DFT results

At the rigid-ion Morse (force field) level, MnNi3O4 (P2/m) shows a volume of the conventional unit cell of 76.84 Å³ and a number of formula units Z of 1.
At the DFT (r2SCAN) level, rock-salt GdTe shows a volume of the conventional unit cell of 241.4 Å³ and a number of formula units Z of 4.
According to PET-OMAD-S (machine-learned potential), monoclinic NaOH has a cell volume (6 atoms) of 62.14 Å³.
According to PET-OMat-S (machine-learned potential), TlYS2 (R-3m) has a cell volume V (hexagonal axes, 12 atoms) of 317.9 Å³.
At the r2SCAN+rVV10 level, Hf₂N₂Po (P3̄m1, #164) shows a cell volume (Z = 1) of 84.15 Å³.
According to DFT (PBE), ε-TaN (P6̄2m, #189) has a cell volume of 69.23 Å³ and a number of atoms in the cell of 6.
At the DFT (PBE) level, ZnBi₂PbO₆ (R3, #146) shows a volume of the conventional unit cell (hexagonal axes, Z = 3) of 453.1 Å³.
At the MACE-MPA-0 (machine-learned potential) level, NaLiInGaS4 (C2) shows a unit cell volume of 1159 Å³ and a number of atoms in the cell of 48.